Q: What does r2SCAN give for SrPd2SnBi (space group P4/nmm)?
A: The ΔE_hull is 38 meV atom⁻¹, the atomisation energy per atom is 3.79 eV atom⁻¹, the electronic density of states at the Fermi level N(EF) is 0.51 per eV per atom, the bare linear specific-heat coefficient γb is 6.00 mJ/(mol K²), the mass per unit volume is 8.61 g/cm3 and the ΔHf (incl. SOC) is -0.660 eV atom⁻¹.